First-principles data

Ga7P2As3Sb2 (R3m) by DFT-PBEsol → volume of the unit cell (hexagonal axes, Z = 3) 988.7 Å³
L12 Ni₃Si by GFN1-xTB (tight binding) → unit cell volume (Z = 1) 50.63 Å³
PtCo₄Ti₃ (R3̄m) by DFT-PBEsol → unit cell volume (hexagonal axes) 297.9 Å³, number of atoms in the cell 24
ZrSi₃Ge₄ (R3m) by DFT-PBEsol → unit cell volume (hexagonal axes, 24 atoms) 546.9 Å³
AgSr₂O₂Cl (R3̄m) by DFT-r2SCAN → volume of the conventional unit cell (hexagonal axes, Z = 3) 398.9 Å³
PbHgCu₂Se₄ (Amm2) by SevenNet-0 (machine-learned potential) → unit cell volume (16 atoms) 423.7 Å³, volume per atom 26.48 Å³
Ga₆FeY₄Ge₆ (Im3̄m) by DFT-r2SCAN → unit cell volume 634.8 Å³, number of formula units Z 2
Zr₃Se₅Te (R3) by r2SCAN+D3(BJ) → volume of the conventional unit cell (hexagonal axes, 27 atoms) 719.3 Å³
Th3Sn (Pm-3n) by DFT-PBE → conventional cell volume 251.6 Å³, number of formula units Z 2
Hf3Ni12Sn (P4/mmm) by DFT-r2SCAN → cell volume V (Z = 1) 201.1 Å³, volume per atom 12.57 Å³
Cu₃PrCePb₂Sr₂O₁₀ (Cm) by r2SCAN+U → volume of the unit cell (38 atoms) 555.6 Å³, volume per atom 14.62 Å³
Rb4RhO4 (C2/m) by DFT-PBEsol → unit cell volume (18 atoms) 374.7 Å³, volume per atom 20.82 Å³
Pa₂BaO₆ (P3̄m1) by DFT-r2SCAN → unit cell volume (9 atoms) 133.7 Å³
Zn₂Ag₃CuSr₄ (Cm) by DFT (LDA) → unit cell volume 480.7 Å³, number of formula units Z 2
LaRh2GeP (I4mm) by r2SCAN+rVV10 → unit-cell volume 174.6 Å³, number of formula units Z 2
Zn₂SiGeP₃Sb (P1) by DFT (LDA) → cell volume V 164.1 Å³, number of formula units Z 1
Co₃Fe₁₃ (Pm3̄m) by DFT-r2SCAN → volume of the conventional unit cell 183.4 Å³, number of formula units Z 1
antifluorite Na2Se (Fm-3m) by RPBE → unit cell volume 337.8 Å³, number of formula units Z 4
ScLa₃O (Pm3̄m) by MACE-MPA-0 (machine-learned potential) → unit cell volume 133.6 Å³, number of atoms in the cell 5, volume per atom 26.72 Å³
Sc₄SiSe₂S (Fmmm) by DFT-PBEsol → volume of the conventional unit cell 609.0 Å³, number of formula units Z 4, volume per atom 19.03 Å³
In₄PN₃ (Cm) by DFT-HSE06 → unit cell volume 283.3 Å³, number of formula units Z 2
Ni₄TbSi (Cmmm) by DFT-r2SCAN → cell volume (12 atoms) 159.6 Å³
In₂Au₂Ni (P3̄m1) by DFT-PBEsol → cell volume V (5 atoms) 94.65 Å³
HgTiHf (P4/nmm) by optB88-vdW → volume of the conventional unit cell 120.9 Å³, number of formula units Z 2
Zr₂PuLi₂Se₆ (C2/m) by DFT-r2SCAN → unit cell volume (Z = 2) 523.8 Å³
CuNiCsH₆ (P312) by DFT-r2SCAN → cell volume 108.9 Å³, number of formula units Z 1
Sr3NiSi5 (P-62m) by DFT-r2SCAN → unit-cell volume (Z = 1) 200.2 Å³
InZnLaSr (F4̄3m) by MS-PBEl → cell volume (Z = 4) 486.5 Å³
InScYN₃ (Imm2) by PET-MAD-S 1.6+D3(BJ) (machine-learned potential) → unit cell volume 153.0 Å³, number of atoms in the cell 12
Al₄Ga₂As₅P (P3m1) by LC-ωPBE → unit cell volume 258.9 Å³, number of atoms in the cell 12
AuPd (Pm3̄m) by DFT-PBEsol → cell volume 31.61 Å³, number of formula units Z 1, volume per atom 15.80 Å³
Ni₂VHfGe₄ (P4mm) by DFT-r2SCAN → unit cell volume 118.0 Å³, number of atoms in the cell 8